Within r2SCAN, SrCu4Al2 (space group I4/mcm) is found to have an imaginary part of the dielectric constant due to interband transitions at 0.5 eV of 78, an imaginary part of the dielectric constant due to interband transitions at 0.75 eV of 43, an imaginary part of the dielectric constant due to interband transitions at 1 eV of 29, an imaginary part of the dielectric constant due to interband transitions at 1.25 eV of 16, an imaginary part of the dielectric constant due to interband transitions at 1.5 eV of 11 and an imaginary part of the dielectric constant due to interband transitions at 2 eV of 8.1.

Sc3Cu2Ga3 (space group Cmcm) was studied in r2SCAN, where its imaginary part of the dielectric constant due to interband transitions at 3 eV equals 10 and its imaginary part of the dielectric constant due to interband transitions at 5 eV equals 9.4.

CaCdPb (space group P-62m) was studied in r2SCAN, where its imaginary part of the dielectric constant due to interband transitions at 0.5 eV equals 5.7, its imaginary part of the dielectric constant due to interband transitions at 0.75 eV equals 10, its imaginary part of the dielectric constant due to interband transitions at 1 eV equals 16, its imaginary part of the dielectric constant due to interband transitions at 1.25 eV equals 40, its imaginary part of the dielectric constant due to interband transitions at 1.5 eV equals 35 and its imaginary part of the dielectric constant due to interband transitions at 2 eV equals 30.

Ru2AlGe (space group Fm-3m) was studied in r2SCAN, where its imaginary part of the dielectric constant due to interband transitions at 0.5 eV equals 14, its imaginary part of the dielectric constant due to interband transitions at 0.75 eV equals 4.1, its imaginary part of the dielectric constant due to interband transitions at 1 eV equals 2.0, its imaginary part of the dielectric constant due to interband transitions at 1.25 eV equals 1.3, its imaginary part of the dielectric constant due to interband transitions at 1.5 eV equals 1.5 and its imaginary part of the dielectric constant due to interband transitions at 2 eV equals 5.7.

Ba3Au2Sn2 (space group C2/m) was studied in r2SCAN, where its imaginary part of the dielectric constant due to interband transitions at 3 eV equals 8.0 and its imaginary part of the dielectric constant due to interband transitions at 5 eV equals 7.0.

Within r2SCAN, YGeS (space group P4/nmm) is found to have an imaginary part of the dielectric constant due to interband transitions at 3 eV of 5.5 and an imaginary part of the dielectric constant due to interband transitions at 5 eV of 5.8.

Within r2SCAN+rVV10, CoRhSe4 (space group P2/m) is found to have an imaginary part of the dielectric constant due to interband transitions at 0.5 eV of 44, an imaginary part of the dielectric constant due to interband transitions at 0.75 eV of 28, an imaginary part of the dielectric constant due to interband transitions at 1 eV of 28, an imaginary part of the dielectric constant due to interband transitions at 1.25 eV of 19, an imaginary part of the dielectric constant due to interband transitions at 1.5 eV of 16 and an imaginary part of the dielectric constant due to interband transitions at 2 eV of 16.

HfTiMnRu (space group F-43m) was studied in r2SCAN, where its imaginary part of the dielectric constant due to interband transitions at 0.5 eV equals 50, its imaginary part of the dielectric constant due to interband transitions at 0.75 eV equals 35, its imaginary part of the dielectric constant due to interband transitions at 1 eV equals 27, its imaginary part of the dielectric constant due to interband transitions at 1.25 eV equals 33, its imaginary part of the dielectric constant due to interband transitions at 1.5 eV equals 30 and its imaginary part of the dielectric constant due to interband transitions at 2 eV equals 19.

Ca2PtGe2 (space group P4/mbm) was studied in r2SCAN, where its imaginary part of the dielectric constant due to interband transitions at 3 eV equals 21 and its imaginary part of the dielectric constant due to interband transitions at 5 eV equals 7.2.

Within r2SCAN+rVV10, La3Bi2Te (space group Immm) is found to have an imaginary part of the dielectric constant due to interband transitions at 0.5 eV of 0.88, an imaginary part of the dielectric constant due to interband transitions at 0.75 eV of 0.30, an imaginary part of the dielectric constant due to interband transitions at 1 eV of 0.17, an imaginary part of the dielectric constant due to interband transitions at 1.25 eV of 0.45, an imaginary part of the dielectric constant due to interband transitions at 1.5 eV of 4.4 and an imaginary part of the dielectric constant due to interband transitions at 2 eV of 8.6.

CaMg3Ir (space group P21/m) was studied in r2SCAN, where its imaginary part of the dielectric constant due to interband transitions at 0.5 eV equals 82, its imaginary part of the dielectric constant due to interband transitions at 0.75 eV equals 53, its imaginary part of the dielectric constant due to interband transitions at 1 eV equals 40, its imaginary part of the dielectric constant due to interband transitions at 1.25 eV equals 30, its imaginary part of the dielectric constant due to interband transitions at 1.5 eV equals 19 and its imaginary part of the dielectric constant due to interband transitions at 2 eV equals 12.

Within r2SCAN, La2NiAu (space group Pmn21) is found to have an imaginary part of the dielectric constant due to interband transitions at 0.5 eV of 62, an imaginary part of the dielectric constant due to interband transitions at 0.75 eV of 48, an imaginary part of the dielectric constant due to interband transitions at 1 eV of 40, an imaginary part of the dielectric constant due to interband transitions at 1.25 eV of 31, an imaginary part of the dielectric constant due to interband transitions at 1.5 eV of 24 and an imaginary part of the dielectric constant due to interband transitions at 2 eV of 18.

Zr4Ru5Al (space group P4/mmm) was studied in r2SCAN, where its imaginary part of the dielectric constant due to interband transitions at 0.5 eV equals 23, its imaginary part of the dielectric constant due to interband transitions at 0.75 eV equals 20, its imaginary part of the dielectric constant due to interband transitions at 1 eV equals 21, its imaginary part of the dielectric constant due to interband transitions at 1.25 eV equals 25, its imaginary part of the dielectric constant due to interband transitions at 1.5 eV equals 24 and its imaginary part of the dielectric constant due to interband transitions at 2 eV equals 20.

Ho4Rh7Ge6 (space group Im-3m) was studied in r2SCAN, where its imaginary part of the dielectric constant due to interband transitions at 3 eV equals 17 and its imaginary part of the dielectric constant due to interband transitions at 5 eV equals 9.1.

Within r2SCAN, Hf6IrSb2 (space group P-62m) is found to have an imaginary part of the dielectric constant due to interband transitions at 3 eV of 14 and an imaginary part of the dielectric constant due to interband transitions at 5 eV of 11.

Within r2SCAN, HfZrAs2Te2 (space group Imm2) is found to have an imaginary part of the dielectric constant due to interband transitions at 3 eV of 14 and an imaginary part of the dielectric constant due to interband transitions at 5 eV of 12.

Hf2CoAs2 (space group P63/mmc) was studied in r2SCAN, where its imaginary part of the dielectric constant due to interband transitions at 0.5 eV equals 24, its imaginary part of the dielectric constant due to interband transitions at 0.75 eV equals 31, its imaginary part of the dielectric constant due to interband transitions at 1 eV equals 31, its imaginary part of the dielectric constant due to interband transitions at 1.25 eV equals 27, its imaginary part of the dielectric constant due to interband transitions at 1.5 eV equals 28 and its imaginary part of the dielectric constant due to interband transitions at 2 eV equals 25.

Within r2SCAN, Pt3Ge (space group Cmcm) is found to have an imaginary part of the dielectric constant due to interband transitions at 0.5 eV of 76, an imaginary part of the dielectric constant due to interband transitions at 0.75 eV of 64, an imaginary part of the dielectric constant due to interband transitions at 1 eV of 61, an imaginary part of the dielectric constant due to interband transitions at 1.25 eV of 39, an imaginary part of the dielectric constant due to interband transitions at 1.5 eV of 28 and an imaginary part of the dielectric constant due to interband transitions at 2 eV of 21.

SrAu8Al4 (space group I4/mmm) was studied in r2SCAN, where its imaginary part of the dielectric constant due to interband transitions at 0.5 eV equals 128, its imaginary part of the dielectric constant due to interband transitions at 0.75 eV equals 57, its imaginary part of the dielectric constant due to interband transitions at 1 eV equals 46, its imaginary part of the dielectric constant due to interband transitions at 1.25 eV equals 36, its imaginary part of the dielectric constant due to interband transitions at 1.5 eV equals 22 and its imaginary part of the dielectric constant due to interband transitions at 2 eV equals 14.

Within r2SCAN, Sr2Mg3Zn4 (space group Cmce) is found to have an imaginary part of the dielectric constant due to interband transitions at 3 eV of 6.8 and an imaginary part of the dielectric constant due to interband transitions at 5 eV of 2.6.

Mg2HfZr (space group P4mm) was studied in r2SCAN, where its imaginary part of the dielectric constant due to interband transitions at 0.5 eV equals 23, its imaginary part of the dielectric constant due to interband transitions at 0.75 eV equals 39, its imaginary part of the dielectric constant due to interband transitions at 1 eV equals 43, its imaginary part of the dielectric constant due to interband transitions at 1.25 eV equals 36, its imaginary part of the dielectric constant due to interband transitions at 1.5 eV equals 37 and its imaginary part of the dielectric constant due to interband transitions at 2 eV equals 29.

Within r2SCAN, Nb2SiC (space group P63/mmc) is found to have an imaginary part of the dielectric constant due to interband transitions at 0.5 eV of 27, an imaginary part of the dielectric constant due to interband transitions at 0.75 eV of 34, an imaginary part of the dielectric constant due to interband transitions at 1 eV of 19, an imaginary part of the dielectric constant due to interband transitions at 1.25 eV of 23, an imaginary part of the dielectric constant due to interband transitions at 1.5 eV of 27 and an imaginary part of the dielectric constant due to interband transitions at 2 eV of 33.

Within r2SCAN, Ca2IrGe2 (space group P4/mbm) is found to have an imaginary part of the dielectric constant due to interband transitions at 0.5 eV of 9.5, an imaginary part of the dielectric constant due to interband transitions at 0.75 eV of 8.0, an imaginary part of the dielectric constant due to interband transitions at 1 eV of 19, an imaginary part of the dielectric constant due to interband transitions at 1.25 eV of 19, an imaginary part of the dielectric constant due to interband transitions at 1.5 eV of 13 and an imaginary part of the dielectric constant due to interband transitions at 2 eV of 16.

SrPtSn2 (space group P21/m) was studied in r2SCAN, where its imaginary part of the dielectric constant due to interband transitions at 0.5 eV equals 41, its imaginary part of the dielectric constant due to interband transitions at 0.75 eV equals 27, its imaginary part of the dielectric constant due to interband transitions at 1 eV equals 25, its imaginary part of the dielectric constant due to interband transitions at 1.25 eV equals 16, its imaginary part of the dielectric constant due to interband transitions at 1.5 eV equals 12 and its imaginary part of the dielectric constant due to interband transitions at 2 eV equals 12.

Within r2SCAN, CuPd3Se6 (space group R3) is found to have an imaginary part of the dielectric constant due to interband transitions at 0.5 eV of 120, an imaginary part of the dielectric constant due to interband transitions at 0.75 eV of 76, an imaginary part of the dielectric constant due to interband transitions at 1 eV of 45, an imaginary part of the dielectric constant due to interband transitions at 1.25 eV of 30, an imaginary part of the dielectric constant due to interband transitions at 1.5 eV of 23 and an imaginary part of the dielectric constant due to interband transitions at 2 eV of 20.

Within r2SCAN, Pt6InBi (space group P4/mmm) is found to have an imaginary part of the dielectric constant due to interband transitions at 3 eV of 21 and an imaginary part of the dielectric constant due to interband transitions at 5 eV of 7.4.

Within r2SCAN, Y2Au3Zn6 (space group P-62m) is found to have an imaginary part of the dielectric constant due to interband transitions at 3 eV of 7.1 and an imaginary part of the dielectric constant due to interband transitions at 5 eV of 6.1.

CoPdSn4 (space group R-3m) was studied in r2SCAN, where its imaginary part of the dielectric constant due to interband transitions at 0.5 eV equals 35, its imaginary part of the dielectric constant due to interband transitions at 0.75 eV equals 24, its imaginary part of the dielectric constant due to interband transitions at 1 eV equals 25, its imaginary part of the dielectric constant due to interband transitions at 1.25 eV equals 23, its imaginary part of the dielectric constant due to interband transitions at 1.5 eV equals 22 and its imaginary part of the dielectric constant due to interband transitions at 2 eV equals 22.

TaAu3 (space group Pmmn) was studied in r2SCAN, where its imaginary part of the dielectric constant due to interband transitions at 3 eV equals 14 and its imaginary part of the dielectric constant due to interband transitions at 5 eV equals 13.

Within r2SCAN, Hf3PdAu2Al3 (space group P-62m) is found to have an imaginary part of the dielectric constant due to interband transitions at 3 eV of 16 and an imaginary part of the dielectric constant due to interband transitions at 5 eV of 9.4.

MgPd2Ga2 (space group C2/c) was studied in r2SCAN, where its imaginary part of the dielectric constant due to interband transitions at 0.5 eV equals 88, its imaginary part of the dielectric constant due to interband transitions at 0.75 eV equals 71, its imaginary part of the dielectric constant due to interband transitions at 1 eV equals 43, its imaginary part of the dielectric constant due to interband transitions at 1.25 eV equals 35, its imaginary part of the dielectric constant due to interband transitions at 1.5 eV equals 21 and its imaginary part of the dielectric constant due to interband transitions at 2 eV equals 13.

Y6SnP2Te3 (space group C2/m) was studied in r2SCAN+rVV10, where its imaginary part of the dielectric constant due to interband transitions at 3 eV equals 7.7 and its imaginary part of the dielectric constant due to interband transitions at 5 eV equals 9.5.